Simulation summary

Au<sub>7</sub>P<sub>10</sub>I (P-31m) by HSE06 + spin-orbit coupling -> undoped Seebeck coefficient at 600 K -222 uV/K, undoped Seebeck coefficient at 900 K -209 uV/K
Y<sub>3</sub>LaS<sub>6</sub> (P2<sub>1</sub>/m) by r2SCAN + spin-orbit coupling -> S (undoped, highest-σ direction, 900 K) -460 uV/K, thermoelectric power of the undoped crystal along its second-best conducting axis at 900 K 360 uV/K, intrinsic thermopower along the third most conductive direction at 900 K -104 uV/K
AuAgSr<sub>2</sub>O<sub>4</sub> (C2/m) by r2SCAN + spin-orbit coupling -> S (undoped, highest-σ direction, 900 K) -493 uV/K, thermoelectric power of the undoped crystal along its second-best conducting axis at 900 K 512 uV/K, intrinsic thermopower along the third most conductive direction at 900 K 324 uV/K
gamma-Cu<sub>3</sub>SbS<sub>3</sub> by r2SCAN + spin-orbit coupling (remark: The undoped crystal's own electrons and holes change the coefficient by 10 μV/K or more up to 10¹⁸ per cm³ at 900 K, and the second set's often at heavier doping and lower temperature too. Those values hang on the gap, and on giving electrons and holes the same relaxation time. r2SCAN usually makes a gap too narrow. HSE06 gives these bands a gap of 1.93 eV) -> undoped thermopower at 600 K with ∇T along a -224 uV/K, undoped thermopower at 900 K with ∇T along a -188 uV/K, thermopower S (undoped, b direction, 600 K) -703 uV/K, thermopower S (undoped, b direction, 900 K) -554 uV/K, Seebeck coefficient along c at zero doping and T = 600 K -244 uV/K, Seebeck coefficient along c at zero doping and T = 900 K -284 uV/K
AgNbS3 (Cmcm) by r2SCAN + spin-orbit coupling (remark: The undoped crystal's own electrons and holes change the coefficient by 10 μV/K or more up to 10¹⁹ per cm³ at 300 K, up to 10²⁰ at 600 K and up to 10²⁰ at 900 K, and the second set's often at heavier doping and lower temperature too. Those values hang on the overlap, and on giving electrons and holes the same relaxation time. r2SCAN can close a real gap. HSE06 gives these bands a gap of 0.29 eV) -> undoped Seebeck coefficient at 300 K 18 uV/K, undoped Seebeck coefficient at 600 K 22 uV/K, undoped Seebeck coefficient at 900 K 25 uV/K
In<sub>2</sub>TeSe<sub>4</sub> (I4/m) by r2SCAN + spin-orbit coupling -> undoped Seebeck coefficient at 900 K -732 uV/K
MgCd2Te3 (Cc) by r2SCAN + spin-orbit coupling -> S (undoped, highest-σ direction, 900 K) -567 uV/K, thermoelectric power of the undoped crystal along its second-best conducting axis at 900 K -558 uV/K, intrinsic thermopower along the third most conductive direction at 900 K -570 uV/K
SrP (P-62m) by HSE06 + spin-orbit coupling -> undoped Seebeck coefficient at 600 K -357 uV/K, undoped Seebeck coefficient at 900 K -245 uV/K
ZnSr<sub>2</sub>SbP (P2<sub>1</sub>/m) by r2SCAN + spin-orbit coupling (remark: The undoped crystal's own electrons and holes change the coefficient by 10 μV/K or more up to 10¹⁸ per cm³ at 900 K, and the second set's often at heavier doping and lower temperature too. Those values hang on the gap, and on giving electrons and holes the same relaxation time. r2SCAN usually makes a gap too narrow. HSE06 gives these bands a gap of 0.97 eV) -> S (undoped, highest-σ direction, 600 K) 417 uV/K, S (undoped, highest-σ direction, 900 K) 280 uV/K
IrSc<sub>3</sub>C<sub>4</sub> (Immm) by r2SCAN + spin-orbit coupling (remark: The undoped crystal's own electrons and holes change the coefficient by 10 μV/K or more up to 10²¹ per cm³ at 300 K, up to 10²¹ at 600 K and up to 10²¹ at 900 K, and the second set's often at heavier doping and lower temperature too. Those values hang on the overlap, and on giving electrons and holes the same relaxation time. r2SCAN can close a real gap) -> undoped Seebeck coefficient at 300 K 8 uV/K, undoped Seebeck coefficient at 600 K 15 uV/K, undoped Seebeck coefficient at 900 K 20 uV/K
BiLaOSe<sub>2</sub> (P4/nmm) by HSE06 + spin-orbit coupling -> undoped thermopower at 300 K with ∇T along a -225 uV/K, undoped thermopower at 600 K with ∇T along a -121 uV/K, undoped thermopower at 900 K with ∇T along a -87 uV/K
ScBiTe<sub>3</sub> (R3m) by HSE06 + spin-orbit coupling -> undoped Seebeck coefficient at 900 K 19 uV/K